formula & symmetry & case & functional & remark & result \\
\hline
V2GaC MAX phase & - & neutral Va_{V}, V-rich growth conditions & r2SCAN & - & E_f (unrelaxed) 3.64 eV; change in net magnetic moment 0.0 μB \\
CaYRhPd & F-43m, no. 216 & neutral Vac_{Ca}, Ca-rich growth conditions & r2SCAN & ends as Pd on Ca's site beside a vacancy of Pd & E_f (unrelaxed) 2.98 eV; change in net magnetic moment 0.0 μB \\
Nb12O29 & C2/m, no. 12 & neutral Vac_{Nb}, Wyckoff 4i, x = 0.07, y = 0, z = 0.6, niobium-rich growth & r2SCAN & - & E_f (unrelaxed) 11.73 eV \\
fluor-topaz (Al2SiO4F2) & - & neutral Vac_{Al}, Al-rich growth conditions & r2SCAN & - & E_f (unrelaxed) 16.10 eV; change in net magnetic moment 3 μB \\